Calculated properties

orthorhombic cobalt monoboride (CoB) [Cmcm]; r2SCAN; elastic constant (C11): 411 GPa; elastic constant (C12): 200 GPa; elastic constant (C13): 231 GPa; elastic constant (C22): 561 GPa; elastic constant (C23): 201 GPa; elastic constant (C33): 482 GPa